DFT results

PET-OMat-S (machine-learned potential) gives Pd2Pb [P63/mmc] a cell volume of 111.4 Å³ and a number of atoms in the cell of 6.

HSE06 gives ZnSrO2 [R-3m] a cell volume (hexagonal axes, 12 atoms) of 227.1 Å³.

r2SCAN predicts that Mn6Ga2CN [Fm-3m] has a cell volume of 495.2 Å³, a number of formula units Z of 4 and a volume per atom of 12.38 Å³.

PBEsol gives Zr2ZnN [Cmcm] a cell volume (16 atoms) of 243.4 Å³.

r2SCAN gives AlAgSeTe [Cc] a cell volume (Z = 4) of 441.0 Å³.

PBE predicts that PdAu2 [I4/mmm] has a cell volume (6 atoms) of 103.2 Å³.

PET-OMAD-S (machine-learned potential) predicts that Pb3RbCs2I9 [P-3m1] has a cell volume of 732.9 Å³, a number of atoms in the cell of 15 and a volume per atom of 48.86 Å³.

PBEsol+D3(BJ) predicts that Al4P3N [Amm2] has a cell volume (Z = 2) of 274.5 Å³ and a volume per atom of 17.16 Å³.